Calculated properties

| Crystal | Space group | Functional | Result |
|---|---|---|---|
| MgB12H9 | P1 | r2SCAN | cell volume 521.4 Å³; number of atoms in the cell 44 |
| Al2C | P-3m1 | r2SCAN-L | cell volume 36.37 Å³; number of formula units Z 1; volume per atom 12.12 Å³ |